Computed values

formula & space group & theory & result \\
\hline
Rb4Mg3SnCl12 & Im-3m & r2SCAN+rVV10 & Mg NQCC (absolute value) 5.55 MHz; highest-frequency Mg NQR line 1.66 MHz; V$_{zz}$(Sn) 0.00 ×10²¹ V/m² \\
CuAsO$_{4}$ & C2/c & r2SCAN & As NQCC (absolute value) 18.3 MHz; highest-frequency As NQR line 9.70 MHz \\